Computed values

Formula  Symmetry  System  Method  Result
orthorhombic Al3 As1 Ga2 P4  #44  at 2 GPa  hybrid DFT (HSE06)  lowest zone-centre optic mode frequency (negative when imaginary) 79.88 cm-1
AlLiF6  Fm-3m  -  SevenNet-l3i5 (machine-learned potential)  lowest zone-centre optic mode frequency (negative when imaginary) 72.95 cm-1
rhombohedral Bi1 Cl6 Cs1 Cu2  #148  -  DFT (r2SCAN)  lowest zone-centre optic mode frequency (negative when imaginary) 22.99 cm-1; average high-frequency dielectric constant 3.292; directionally averaged long-wavelength refractive index 1.814; extraordinary minus ordinary refractive index -0.308
monoclinic ordered Cd0.25Hg0.75O  #6  -1% biaxial strain in the (010) plane  rVV10  lowest zone-centre optic mode frequency (negative when imaginary) -55.32 cm-1
AsSeCl  P3m1  -1.5% biaxial strain in the (0001) plane  HSE06+D3  lowest zone-centre optic mode frequency (negative when imaginary) 98.63 cm-1
CrB-type ScSi  -  at 5 GPa  PET-OMat-S (machine-learned potential)  lowest zone-centre optic mode frequency (negative when imaginary) 191.3 cm-1
tetragonal Cu2 Se4 Sn1 Zn1  #121  -1% biaxial strain in the (110) plane  DFT-PBEsol  lowest zone-centre optic mode frequency (negative when imaginary) 54.13 cm-1
hexagonal P4 Re1 Ta2 W1  #187  -  SevenNet-l3i5 (machine-learned potential)  lowest zone-centre optic mode frequency (negative when imaginary) 72.74 cm-1